{"compound": "antiperovskite Ni3ZnC", "method": "PBEsol+DMFT", "largest lasting moment of a d shell in the paramagnet [μB]": 0.087, "largest instantaneous moment of a d shell [μB]": 1.020, "mass enhancement of the quasiparticles": 1.322}
{"compound": "NiPd4In", "space_group": "Cmmm", "system": "at 1.5 GPa", "method": "PBEsol+DMFT", "largest lasting moment of a d shell in the paramagnet [μB]": 0.751, "largest instantaneous moment of a d shell [μB]": 1.052}
{"compound": "CoPdCu2N", "space_group": "P4/mmm, #123", "method": "PBEsol+DMFT", "remark": "doubtful: differences from other cells or methods may come from unequal k-meshes, smearings or other settings", "largest lasting moment of a d shell in the paramagnet [μB]": 1.318, "largest instantaneous moment of a d shell [μB]": 1.677}
{"compound": "CaRhBr6", "space_group": "R-3, #148", "method": "PBEsol+DMFT", "largest lasting moment of a d shell in the paramagnet [μB]": 0.208, "largest instantaneous moment of a d shell [μB]": 1.258, "mass enhancement of the quasiparticles": 1.085}
{"compound": "HfMoGe4", "space_group": "C2/m, #12", "method": "PBEsol+DMFT", "largest lasting moment of a d shell in the paramagnet [μB]": 0.049, "largest instantaneous moment of a d shell [μB]": 1.744, "mass enhancement of the quasiparticles": 1.030}
{"compound": "ordered W0.5Mo0.5S2", "space_group": "Cmm2, #35", "system": "sheet, 1 layer", "method": "PBEsol+DMFT", "largest lasting moment of a d shell in the paramagnet [μB]": 0.000, "largest instantaneous moment of a d shell [μB]": 1.720}
{"compound": "In2Ti2O7", "space_group": "C2/m, #12", "method": "PBEsol+DMFT", "largest lasting moment of a d shell in the paramagnet [μB]": 0.024, "largest instantaneous moment of a d shell [μB]": 1.196}
{"compound": "Hf2V2N3", "space_group": "Imm2, #44", "method": "PBEsol+DMFT", "largest lasting moment of a d shell in the paramagnet [μB]": 0.835, "largest instantaneous moment of a d shell [μB]": 1.979, "mass enhancement of the quasiparticles": 1.855}
{"compound": "Nb2CuCS2", "space_group": "P3m1, #156", "system": "at 10 GPa", "method": "PBEsol+DMFT", "largest lasting moment of a d shell in the paramagnet [μB]": 0.057, "largest instantaneous moment of a d shell [μB]": 1.672, "mass enhancement of the quasiparticles": 1.058}
{"compound": "K2Mn3S4", "space_group": "P2/c, #13", "method": "PBEsol+DMFT", "remark": "not the ground state", "largest lasting moment of a d shell in the paramagnet [μB]": 4.741, "largest instantaneous moment of a d shell [μB]": 4.768}
{"compound": "Na2AlFeO4", "space_group": "P2/m, #10", "method": "PBEsol+DMFT", "largest lasting moment of a d shell in the paramagnet [μB]": 4.713, "largest instantaneous moment of a d shell [μB]": 4.738}
{"compound": "Nb2Ir3", "space_group": "Immm, #71", "method": "PBEsol+DMFT", "largest lasting moment of a d shell in the paramagnet [μB]": 0.060, "largest instantaneous moment of a d shell [μB]": 1.702, "mass enhancement of the quasiparticles": 1.045}
{"compound": "TiNb3W3Al", "space_group": "R3, #146", "system": "+0.75% uniaxial strain along [11-20]", "method": "PBEsol+DMFT", "largest lasting moment of a d shell in the paramagnet [μB]": 0.083, "largest instantaneous moment of a d shell [μB]": 1.728, "mass enhancement of the quasiparticles": 1.063}
{"compound": "Co2FeAl", "space_group": "Fm-3m", "method": "PBEsol+DMFT", "largest lasting moment of a d shell in the paramagnet [μB]": 2.546, "largest instantaneous moment of a d shell [μB]": 2.762}
{"compound": "ordered TiP0.5Sb0.5", "space_group": "P63/mmc, #194", "method": "PBEsol+DMFT", "largest lasting moment of a d shell in the paramagnet [μB]": 0.094, "largest instantaneous moment of a d shell [μB]": 1.629, "mass enhancement of the quasiparticles": 1.170}
{"compound": "NbMnAs(10-10) surface", "space_group": "P-62m, #189", "system": "16.7 Å film", "method": "PBEsol+DMFT", "remark": "not the ground state", "largest lasting moment of a d shell in the paramagnet [μB]": 3.081, "largest instantaneous moment of a d shell [μB]": 3.329}